Calculated properties

We ran r2SCAN+rVV10 on Li4Mg2ON2 in No. 156 and found that its volume of the unit cell is 87.84 Å³ and its number of atoms in the cell is 9. When Mg2ZnAsP in No. 10 is calculated with DFT (r2SCAN), the cell volume is 191.8 Å³ and the number of formula units Z is 2.